Computed values

amorphous Si77Mg23 oxynitride with 68% N by r2SCAN+rVV10 (remark: a learned potential made the glass; this method failed its lab check; its conductivities tend to be low) => Allen-Feldman thermal conductivity at 300 K 1.24 W/(m K), thermal diffusivity at 300 K 0.578 mm²/s
glassy C53H47 (at.%, 1.506 g/cm3) by r2SCAN+rVV10 (remark: a learned potential made the glass; this method failed its lab check; its conductivities tend to be low) => Allen-Feldman thermal conductivity at 300 K 0.657 W/(m K), thermal diffusivity at 300 K 0.389 mm²/s
amorphous In55Ga17Zn17Si11 oxide by r2SCAN+rVV10 (remark: a learned potential made the glass; this method failed its lab check; its conductivities tend to be low) => Allen-Feldman thermal conductivity at 300 K 0.729 W/(m K), thermal diffusivity at 300 K 0.293 mm²/s
amorphous Zr56Hf23La13Si8 oxide by r2SCAN+rVV10 (remark: a learned potential made the glass; this method failed its lab check; its conductivities tend to be low) => Allen-Feldman thermal conductivity at 300 K 0.853 W/(m K), thermal diffusivity at 300 K 0.355 mm²/s
glassy (SnO2)0.42(MgO)0.3(ZrO2)0.2(ZnO)0.08 by r2SCAN+rVV10 (remark: a learned potential made the glass; this method failed its lab check; its conductivities tend to be low) => Allen-Feldman thermal conductivity at 300 K 0.887 W/(m K), thermal diffusivity at 300 K 0.350 mm²/s
glassy Sb53Te47 by r2SCAN+rVV10 (remark: a learned potential made the glass; this method failed its lab check; its conductivities tend to be low) => Allen-Feldman thermal conductivity at 300 K 0.162 W/(m K), thermal diffusivity at 300 K 0.139 mm²/s